Calculated properties

We ran r²SCAN+rVV10 on RuBi4I2 (I4/m) (evaluated at temperature T = 300 K) and found that its κ_L along a is 0.53 W/m·K, its b-axis lattice thermal conductivity is 0.53 W/m·K and its c-axis lattice thermal conductivity is 1.7 W/m·K.
We ran r2SCAN on Ag2TiTeO6 (R3) (at 300 K) and found that its κ_L along a is 1.9 W/m·K, its b-axis lattice thermal conductivity is 1.9 W/m·K and its c-axis lattice thermal conductivity is 0.83 W/m·K.
We ran r2SCAN on TmN (Fm-3m) (at 600 K) and found that its κ_lat is 12 W/m·K, its lattice thermal conductivity without isotope scattering is 12 W/m·K, its lattice thermal conductivity at a grain size of 100 nm is 8.7 W/m·K, its lattice contribution to the thermal diffusivity is 4.0 mm²/s, its constant-volume volumetric heat capacity ρc_v is 2.88 MJ/(m³ K) and its mode-heat-capacity-weighted average anharmonic linewidth as a percentage of frequency is 3.4.
When Ba2YbSbO6 (Fm-3m) (evaluated at temperature T = 300 K) is calculated with r2SCAN, the κ_lat is 5.7 W/m·K, the lattice thermal conductivity without isotope scattering is 5.7 W/m·K, the lattice thermal conductivity at a grain size of 100 nm is 4.2 W/m·K, the lattice contribution to the thermal diffusivity is 2.4 mm²/s, the constant-volume volumetric heat capacity ρc_v is 2.32 MJ/(m³ K) and the mode-heat-capacity-weighted average anharmonic linewidth as a percentage of frequency is 1.9.
We ran r2SCAN on Cd2OS (I-42d) (at 300 K) and found that its κ_L along a is 5.4 W/m·K, its b-axis lattice thermal conductivity is 5.4 W/m·K and its c-axis lattice thermal conductivity is 4.9 W/m·K.
We ran r2SCAN on Ti3VN4 (Pm-3m) (evaluated at temperature T = 600 K) (remark: metallic, and in good metals electrons carry most of the heat; the lattice part leaves out scattering by electrons, so may be too high) and found that its κ_lat is 21 W/m·K, its lattice thermal conductivity without isotope scattering is 21 W/m·K, its lattice thermal conductivity at a grain size of 100 nm is 11 W/m·K, its lattice contribution to the thermal diffusivity is 5.1 mm²/s, its constant-volume volumetric heat capacity ρc_v is 4.06 MJ/(m³ K) and its mode-heat-capacity-weighted average anharmonic linewidth as a percentage of frequency is 2.8.
We ran r2SCAN on PrNbO4 (C2/c) (at 300 K) and found that its κ_L along a is 3.7 W/m·K, its b-axis lattice thermal conductivity is 3.0 W/m·K and its c-axis lattice thermal conductivity is 4.2 W/m·K.
When TlFeBr3 (Pnma) (evaluated at temperature T = 300 K) is calculated with r²SCAN+U+rVV10, the κ_lat is 0.56 W/m·K, the lattice thermal conductivity without isotope scattering is 0.56 W/m·K, the lattice thermal conductivity at a grain size of 100 nm is 0.48 W/m·K, the lattice contribution to the thermal diffusivity is 0.38 mm²/s, the constant-volume volumetric heat capacity ρc_v is 1.47 MJ/(m³ K) and the mode-heat-capacity-weighted average anharmonic linewidth as a percentage of frequency is 5.2.
We ran r2SCAN on Ca2AlGeP (P2_1/m) (evaluated at temperature T = 600 K) and found that its κ_L along a is 0.84 W/m·K, its b-axis lattice thermal conductivity is 1.4 W/m·K and its c-axis lattice thermal conductivity is 0.90 W/m·K.
When CoSn2O5 (Cmcm) (at 300 K) is calculated with r²SCAN+U, the κ_lat is 7.2 W/m·K, the lattice thermal conductivity without isotope scattering is 7.3 W/m·K, the lattice thermal conductivity at a grain size of 100 nm is 4.4 W/m·K, the lattice contribution to the thermal diffusivity is 3.0 mm²/s, the constant-volume volumetric heat capacity ρc_v is 2.43 MJ/(m³ K) and the mode-heat-capacity-weighted average anharmonic linewidth as a percentage of frequency is 2.7.
We ran r2SCAN on lithium niobate-type ZnGeO3 (evaluated at temperature T = 300 K) and found that its κ_L along a is 10 W/m·K, its b-axis lattice thermal conductivity is 10 W/m·K and its c-axis lattice thermal conductivity is 11 W/m·K.
We ran r²SCAN+U on NiFeTa4O12 (Cmmm) (evaluated at temperature T = 300 K) and found that its κ_lat is 6.2 W/m·K, its lattice thermal conductivity without isotope scattering is 6.2 W/m·K, its lattice thermal conductivity at a grain size of 100 nm is 4.4 W/m·K, its lattice contribution to the thermal diffusivity is 2.2 mm²/s, its constant-volume volumetric heat capacity ρc_v is 2.75 MJ/(m³ K) and its mode-heat-capacity-weighted average anharmonic linewidth as a percentage of frequency is 3.2.
When BaSr2CaTe4 (P2/m) (evaluated at temperature T = 600 K) is calculated with r²SCAN+rVV10, the κ_lat is 2.2 W/m·K, the lattice thermal conductivity without isotope scattering is 2.2 W/m·K, the lattice thermal conductivity at a grain size of 100 nm is 1.7 W/m·K, the lattice contribution to the thermal diffusivity is 2.0 mm²/s, the constant-volume volumetric heat capacity ρc_v is 1.10 MJ/(m³ K) and the mode-heat-capacity-weighted average anharmonic linewidth as a percentage of frequency is 3.7.
When Li4TaN3 (Ibca) (evaluated at temperature T = 600 K) is calculated with r2SCAN, the κ_L along a is 3.5 W/m·K, the b-axis lattice thermal conductivity is 3.2 W/m·K and the c-axis lattice thermal conductivity is 3.1 W/m·K.
When double perovskite Ba2ErRuO6 (evaluated at temperature T = 300 K) is calculated with r2SCAN, the κ_lat is 7.3 W/m·K, the lattice thermal conductivity without isotope scattering is 7.4 W/m·K, the lattice thermal conductivity at a grain size of 100 nm is 5.2 W/m·K, the lattice contribution to the thermal diffusivity is 3.1 mm²/s, the constant-volume volumetric heat capacity ρc_v is 2.38 MJ/(m³ K) and the mode-heat-capacity-weighted average anharmonic linewidth as a percentage of frequency is 1.6.
When Y2O2(CN2) (P-3m1) (at 300 K) is calculated with r2SCAN, the κ_lat is 9.6 W/m·K, the lattice thermal conductivity without isotope scattering is 9.6 W/m·K, the lattice thermal conductivity at a grain size of 100 nm is 7.1 W/m·K, the lattice contribution to the thermal diffusivity is 4.5 mm²/s, the constant-volume volumetric heat capacity ρc_v is 2.15 MJ/(m³ K) and the mode-heat-capacity-weighted average anharmonic linewidth as a percentage of frequency is 1.8.